Simulation summary

Q: What does PET-OMat-S (machine-learned potential) give for Pd3Ga7 (space group Im-3m)?
A: The enthalpy of formation is -0.41 eV per atom.

Task: estimate the OFR2 result for AgAlCu₂ (space group I4̄m2) (remark: doubtful: it includes the strain energy of another functional's geometry).
Answer: enthalpy of formation -0.08 eV per atom

Q: What does r2SCAN meta-GGA give for NaHgF4 (space group C2/m)?
A: The enthalpy of formation is -1.87 eV per atom.

Q: What does r2SCAN meta-GGA give for AsBeCaF (space group P4/nmm)?
A: The enthalpy of formation is -2.09 eV per atom.

Q: What does r2SCAN meta-GGA give for CrIrP (space group Pnma)?
A: The enthalpy of formation is -0.58 eV per atom.

Q: What does r2SCAN meta-GGA give for Zn2TeO5 (space group P21)?
A: The enthalpy of formation is -1.32 eV per atom.

Task: estimate the PET-OMat-S (machine-learned potential) result for Ga₂LaZr₂ (space group I4/mmm).
Answer: enthalpy of formation -0.43 eV per atom

Q: What does r2SCAN+rVV10 give for Ba₂BiS₅Sc (space group Cmc2₁)?
A: The enthalpy of formation is -1.80 eV per atom.

Task: estimate the AM05 result for ordered PtSi₀.₅Ge₀.₅ (space group Pmc2₁) (remark: doubtful: it includes the strain energy of another functional's geometry).
Answer: enthalpy of formation -0.61 eV per atom

Task: estimate the r2SCAN meta-GGA result for Zr3Ru2Au (space group P4/mmm).
Answer: enthalpy of formation -0.63 eV per atom

Task: estimate the r2SCAN meta-GGA result for F₆PdPt (space group P2₁/c).
Answer: enthalpy of formation -1.51 eV per atom

Task: estimate the MACE-MPA-0 (machine-learned potential) result for Rh2CoAl4 (space group R-3m).
Answer: enthalpy of formation -0.77 eV per atom

Q: What does GGA-PBEsol give for orthorhombic CaHfO3 (space group Pnma)?
A: The enthalpy of formation is -3.43 eV per atom.
As measured, it has a formation enthalpy of -3.755 eV/atom (298 K).

Task: estimate the r2SCAN+rVV10 result for CsEuBi (space group P4/nmm).
Answer: enthalpy of formation -0.86 eV per atom

Task: estimate the GGA-PBEsol result for PdCuAsO (space group P4/nmm).
Answer: enthalpy of formation -0.29 eV per atom

Task: estimate the TPSS result for B₄HfTa (space group P6/mmm) (remark: doubtful: it includes the strain energy of another functional's geometry).
Answer: enthalpy of formation -0.90 eV per atom